YIrP [I41md] was studied in isotropic Eliashberg theory in PBEsol, where its Tc (isotropic Migdal–Eliashberg) equals 4.7 K.
Within isotropic Eliashberg theory in PBEsol, Au3CuNa2 [No. 166] is found to have a Tc (isotropic Migdal–Eliashberg) of 0.0 K.
La3GaBr3 [Pm-3m] was studied in isotropic Eliashberg theory in PBEsol, where its Tc (isotropic Migdal–Eliashberg) equals 0.0 K.
Within isotropic Eliashberg theory in PBEsol, Ti3NbPb2C2 [P3m1] is found to have a Tc (isotropic Migdal–Eliashberg) of 2.6 K.
OsRuSi2 [No. 225] was studied in isotropic Eliashberg theory in PBEsol, where its Tc (isotropic Migdal–Eliashberg) equals 0.0 K.
Within isotropic Eliashberg theory in PBEsol, CdIr4Y [No. 216] is found to have a Tc (isotropic Migdal–Eliashberg) of 13.7 K.
Within isotropic Eliashberg theory in PBEsol, In3CdSb4 [No. 215] is found to have a Tc (isotropic Migdal–Eliashberg) of 0.0 K.
Hf2BBi [No. 194] was studied in isotropic Eliashberg theory in PBEsol, where its Tc (isotropic Migdal–Eliashberg) equals 0.3 K.
Within isotropic Eliashberg theory in PBEsol, 1T-tantalum carbosulfide [No. 164] is found to have a Tc (isotropic Migdal–Eliashberg) of 1.3 K.
Within isotropic Eliashberg theory in PBEsol, Ru2LiB2 [No. 127] is found to have a Tc (isotropic Migdal–Eliashberg) of 1.3 K.
Within isotropic Eliashberg theory in PBEsol, B2 TlYb is found to have a Tc (isotropic Migdal–Eliashberg) of 0.0 K.
Within isotropic Eliashberg theory in r²SCAN, AlYGe [No. 63] is found to have a Tc (isotropic Migdal–Eliashberg) of 0.0 K.
Within isotropic Eliashberg theory in PBEsol, Rh2Pd2Be3Al [P4/mmm] is found to have a Tc (isotropic Migdal–Eliashberg) of 0.0 K.
Tl2LuLi [No. 123] was studied in isotropic Eliashberg theory in PBEsol, where its Tc (isotropic Migdal–Eliashberg) equals 0.2 K.
Within isotropic Eliashberg theory in PBEsol, La2YGa2 [P4/mbm] is found to have a Tc (isotropic Migdal–Eliashberg) of 2.8 K.
AlLa3O [No. 221] was studied in isotropic Eliashberg theory in PBEsol, where its Tc (isotropic Migdal–Eliashberg) equals 0.0 K.
Within isotropic Eliashberg theory in PBEsol, TiAl3-type Ga3Ta is found to have a Tc (isotropic Migdal–Eliashberg) of 0.0 K.
Within isotropic Eliashberg theory in PBEsol, cubic rhenium(VI) oxide [No. 221] is found to have a Tc (isotropic Migdal–Eliashberg) of 0.0 K.
Al2GaY5Si7 [No. 187] was studied in isotropic Eliashberg theory in PBEsol, where its Tc (isotropic Migdal–Eliashberg) equals 3.0 K.
IrRhSr [No. 74] was studied in isotropic Eliashberg theory in PBEsol, where its Tc (isotropic Migdal–Eliashberg) equals 12.1 K.
Within isotropic Eliashberg theory in PBEsol, PbPdRhSb [No. 156] is found to have a Tc (isotropic Migdal–Eliashberg) of 0.8 K.
Within isotropic Eliashberg theory in PBEsol, L11 AgPt is found to have a Tc (isotropic Migdal–Eliashberg) of 0.0 K.
Y4SiS3 [I4/mmm] was studied in isotropic Eliashberg theory in PBEsol, where its Tc (isotropic Migdal–Eliashberg) equals 0.0 K.
HgMg2Ra3 [No. 164] was studied in isotropic Eliashberg theory in PBEsol, where its Tc (isotropic Migdal–Eliashberg) equals 0.0 K.
Within isotropic Eliashberg theory in PBEsol, Cd2La [No. 191] is found to have a Tc (isotropic Migdal–Eliashberg) of 2.5 K.
Within isotropic Eliashberg theory in PBEsol, Ag3Sb [Pmm2] is found to have a Tc (isotropic Migdal–Eliashberg) of 1.0 K.
AlGa2Li [No. 123] was studied in isotropic Eliashberg theory in PBEsol, where its Tc (isotropic Migdal–Eliashberg) equals 1.7 K.
Within isotropic Eliashberg theory in PBEsol, Pb3IrSr [No. 107] is found to have a Tc (isotropic Migdal–Eliashberg) of 0.2 K.
GaPt2Li [No. 139] was studied in isotropic Eliashberg theory in PBEsol, where its Tc (isotropic Migdal–Eliashberg) equals 0.0 K.
Within isotropic Eliashberg theory in PBEsol, ThRh4Si6 [P-6m2] is found to have a Tc (isotropic Migdal–Eliashberg) of 3.0 K.
CuBa2Si [No. 194] was studied in isotropic Eliashberg theory in PBEsol, where its Tc (isotropic Migdal–Eliashberg) equals 1.4 K.
Within isotropic Eliashberg theory in PBEsol, AuTlPb [F-43m] is found to have a Tc (isotropic Migdal–Eliashberg) of 1.5 K.